r2SCAN+rVV10 gives an orthorhombic Sr$_{3}$AlSb$_{3}$(100) slab in Cmce (outermost layer 2 Sr, subsurface 2 Sb) a surface energy of 0.49 J/m2.
r2SCAN gives orthorhombic Cs$_{2}$MnPo$_{2}$ in Ibam a mean field temperature of 310 K, a Curie Weiss temperature of -329 K, a magnon bandwidth of 32 meV and a fastest magnon speed of 18 km/s.